Simulation summary

Task: estimate the DFT-r2SCAN result for La2ZnN2 (space group I4/mmm).
Answer: unscreened plasma energy of the conduction electrons 4.26 eV, smallest eigenvalue of the unscreened plasma frequency tensor 3.56 eV, lowest bulk plasmon energy 3.11 eV, transparency window width above the plasmon energy 0.00 eV, −Re(ε)/Im(ε) at a wavelength of 633 nm 0.19 and total solar absorptance of an opaque surface 54 %

Q: What does DFT-r2SCAN give for YAu2ZnGa (space group I-4m2)?
A: The unscreened plasma energy of the conduction electrons is 6.35 eV, the smallest eigenvalue of the unscreened plasma frequency tensor is 5.23 eV, the lowest bulk plasmon energy is 12.34 eV, the −Re(ε)/Im(ε) at a wavelength of 633 nm is 0.70, the total solar absorptance of an opaque surface is 32 % and the fraction of daylight transmitted by a 10-nm-thick film is 37 %.

Q: What does DFT-r2SCAN give for hafnium digermanide (space group P6_222)?
A: The unscreened plasma energy of the conduction electrons is 5.27 eV, the smallest eigenvalue of the unscreened plasma frequency tensor is 5.02 eV, the lowest bulk plasmon energy is 18.56 eV, the total solar absorptance of an opaque surface is 38 %, the fraction of daylight transmitted by a 10-nm-thick film is 15 % and the width of the hyperbolic frequency range is 0.00 eV.

Task: estimate the DFT-r2SCAN result for Y3MgZn4 (space group R-3m).
Answer: unscreened plasma energy of the conduction electrons 3.58 eV, smallest eigenvalue of the unscreened plasma frequency tensor 3.22 eV, lowest bulk plasmon energy 12.87 eV, total solar absorptance of an opaque surface 43 %, fraction of daylight transmitted by a 10-nm-thick film 25 % and width of the hyperbolic frequency range 0.00 eV

Q: What does DFT-r2SCAN give for ordered Ba0.5Ca0.5RuSi (space group P4mm)?
A: The unscreened plasma energy of the conduction electrons is 2.38 eV, the lowest bulk plasmon energy is 11.86 eV, the total solar absorptance of an opaque surface is 56 %, the fraction of daylight transmitted by a 10-nm-thick film is 38 %, the width of the hyperbolic frequency range is 0.00 eV and the average interband ε₂ between 800 and 2500 nm is 21.

Task: estimate the DFT-r2SCAN result for Pt2Cu3 (space group C2/m).
Answer: unscreened plasma energy of the conduction electrons 5.09 eV, smallest eigenvalue of the unscreened plasma frequency tensor 4.37 eV, −Re(ε)/Im(ε) at a wavelength of 633 nm 0.45, total solar absorptance of an opaque surface 34 %, fraction of daylight transmitted by a 10-nm-thick film 22 % and width of the hyperbolic frequency range 0.00 eV

Q: What does DFT-r2SCAN give for MnRu3 (space group P6_3/mmc)?
A: The unscreened plasma energy of the conduction electrons is 5.43 eV, the smallest eigenvalue of the unscreened plasma frequency tensor is 5.27 eV, the lowest bulk plasmon energy is 10.25 eV, the total solar absorptance of an opaque surface is 32 %, the fraction of daylight transmitted by a 10-nm-thick film is 7 % and the width of the hyperbolic frequency range is 0.00 eV.

Q: What does DFT-r2SCAN give for LaPt2CuZn (space group I-4m2)?
A: The unscreened plasma energy of the conduction electrons is 4.42 eV, the smallest eigenvalue of the unscreened plasma frequency tensor is 3.80 eV, the lowest bulk plasmon energy is 10.80 eV, the −Re(ε)/Im(ε) at a wavelength of 633 nm is 0.02, the total solar absorptance of an opaque surface is 42 % and the fraction of daylight transmitted by a 10-nm-thick film is 31 %.

Task: estimate the DFT-r2SCAN result for V4AlSiC2 (space group P-6m2).
Answer: unscreened plasma energy of the conduction electrons 3.86 eV, smallest eigenvalue of the unscreened plasma frequency tensor 1.42 eV, total solar absorptance of an opaque surface 47 %, fraction of daylight transmitted by a 10-nm-thick film 28 % and average interband ε₂ between 800 and 2500 nm 29

Task: estimate the DFT-r2SCAN result for LaNi2Ge (space group P6_3/mmc).
Answer: unscreened plasma energy of the conduction electrons 4.67 eV, smallest eigenvalue of the unscreened plasma frequency tensor 2.82 eV, lowest bulk plasmon energy 13.06 eV, −Re(ε)/Im(ε) at a wavelength of 633 nm 0.21, total solar absorptance of an opaque surface 43 % and fraction of daylight transmitted by a 10-nm-thick film 34 %

Q: What does DFT-r2SCAN give for V4Mo3Al (space group P4/mmm)?
A: The unscreened plasma energy of the conduction electrons is 4.07 eV, the smallest eigenvalue of the unscreened plasma frequency tensor is 3.60 eV, the lowest bulk plasmon energy is 15.84 eV, the −Re(ε)/Im(ε) at a wavelength of 633 nm is 0.15, the total solar absorptance of an opaque surface is 35 % and the fraction of daylight transmitted by a 10-nm-thick film is 16 %.

Task: estimate the DFT-r2SCAN result for ScIrSn (space group P-62m).
Answer: unscreened plasma energy of the conduction electrons 3.29 eV, smallest eigenvalue of the unscreened plasma frequency tensor 2.95 eV, lowest bulk plasmon energy 1.37 eV, transparency window width above the plasmon energy 0.00 eV, total solar absorptance of an opaque surface 52 % and fraction of daylight transmitted by a 10-nm-thick film 23 %

Task: estimate the DFT-r2SCAN result for ordered MgIn0.5Ga0.5 (space group P4/mmm).
Answer: unscreened plasma energy of the conduction electrons 9.52 eV, smallest eigenvalue of the unscreened plasma frequency tensor 8.90 eV, lowest bulk plasmon energy 12.24 eV, −Re(ε)/Im(ε) at a wavelength of 633 nm 0.31, total solar absorptance of an opaque surface 17 % and fraction of daylight transmitted by a 10-nm-thick film 13 %

Q: What does DFT-r2SCAN give for TiVAu (space group P4/nmm)?
A: The unscreened plasma energy of the conduction electrons is 1.95 eV, the lowest bulk plasmon energy is 12.78 eV, the total solar absorptance of an opaque surface is 46 %, the fraction of daylight transmitted by a 10-nm-thick film is 17 %, the width of the hyperbolic frequency range is 0.00 eV and the average interband ε₂ between 800 and 2500 nm is 28.

Task: estimate the DFT-r2SCAN result for Cu6Zn5Ge (space group P2/m).
Answer: unscreened plasma energy of the conduction electrons 7.23 eV, smallest eigenvalue of the unscreened plasma frequency tensor 7.07 eV, lowest bulk plasmon energy 14.00 eV, −Re(ε)/Im(ε) at a wavelength of 633 nm 1.1, total solar absorptance of an opaque surface 24 % and fraction of daylight transmitted by a 10-nm-thick film 26 %

Task: estimate the DFT-r2SCAN result for Ta2Cu (space group I4/mmm).
Answer: unscreened plasma energy of the conduction electrons 6.24 eV, smallest eigenvalue of the unscreened plasma frequency tensor 4.66 eV, lowest bulk plasmon energy 20.19 eV, −Re(ε)/Im(ε) at a wavelength of 633 nm 0.11, total solar absorptance of an opaque surface 36 % and fraction of daylight transmitted by a 10-nm-thick film 23 %

Task: estimate the DFT-r2SCAN result for Ca2Zn7In (space group P-4m2).
Answer: unscreened plasma energy of the conduction electrons 6.53 eV, smallest eigenvalue of the unscreened plasma frequency tensor 5.90 eV, lowest bulk plasmon energy 11.38 eV, −Re(ε)/Im(ε) at a wavelength of 633 nm 0.98, total solar absorptance of an opaque surface 27 % and fraction of daylight transmitted by a 10-nm-thick film 30 %

Q: What does DFT-r2SCAN give for Ho4PdGa12 (space group Im-3m)?
A: The unscreened plasma energy of the conduction electrons is 3.66 eV, the lowest bulk plasmon energy is 14.47 eV, the −Re(ε)/Im(ε) at a wavelength of 633 nm is 0.18, the total solar absorptance of an opaque surface is 33 %, the fraction of daylight transmitted by a 10-nm-thick film is 15 % and the average interband ε₂ between 800 and 2500 nm is 61.

Task: estimate the DFT-r2SCAN result for Ba2MgAg4Al3 (space group P-4m2).
Answer: unscreened plasma energy of the conduction electrons 4.01 eV, smallest eigenvalue of the unscreened plasma frequency tensor 3.86 eV, lowest bulk plasmon energy 8.97 eV, −Re(ε)/Im(ε) at a wavelength of 633 nm 0.70, total solar absorptance of an opaque surface 33 % and fraction of daylight transmitted by a 10-nm-thick film 33 %

Task: estimate the DFT-r2SCAN result for Zr4C3N (space group R-3m).
Answer: unscreened plasma energy of the conduction electrons 4.37 eV, smallest eigenvalue of the unscreened plasma frequency tensor 3.22 eV, lowest bulk plasmon energy 15.97 eV, interband absorption onset energy 0.32 eV, total solar absorptance of an opaque surface 56 % and fraction of daylight transmitted by a 10-nm-thick film 39 %

Q: What does r²SCAN+rVV10 give for La4Pd3Te8 (space group P-4m2)?
A: The unscreened plasma energy of the conduction electrons is 4.52 eV, the smallest eigenvalue of the unscreened plasma frequency tensor is 0.21 eV, the lowest bulk plasmon energy is 14.91 eV, the total solar absorptance of an opaque surface is 52 %, the fraction of daylight transmitted by a 10-nm-thick film is 29 % and the width of the hyperbolic frequency range is 0.90 eV.

Task: estimate the DFT-r2SCAN result for IrPd2In3 (space group Cmmm).
Answer: unscreened plasma energy of the conduction electrons 5.24 eV, smallest eigenvalue of the unscreened plasma frequency tensor 4.82 eV, lowest bulk plasmon energy 11.66 eV, −Re(ε)/Im(ε) at a wavelength of 633 nm 0.18, total solar absorptance of an opaque surface 38 % and fraction of daylight transmitted by a 10-nm-thick film 43 %

Q: What does DFT-r2SCAN give for La2Pd4AuGe3 (space group P-4m2)?
A: The unscreened plasma energy of the conduction electrons is 4.34 eV, the smallest eigenvalue of the unscreened plasma frequency tensor is 3.28 eV, the lowest bulk plasmon energy is 12.45 eV, the −Re(ε)/Im(ε) at a wavelength of 633 nm is 0.21, the total solar absorptance of an opaque surface is 41 % and the fraction of daylight transmitted by a 10-nm-thick film is 35 %.

Q: What does DFT-r2SCAN give for Sr2In5Sn (space group I4mm)?
A: The unscreened plasma energy of the conduction electrons is 4.03 eV, the smallest eigenvalue of the unscreened plasma frequency tensor is 3.83 eV, the lowest bulk plasmon energy is 11.20 eV, the −Re(ε)/Im(ε) at a wavelength of 633 nm is 0.43, the total solar absorptance of an opaque surface is 37 % and the fraction of daylight transmitted by a 10-nm-thick film is 23 %.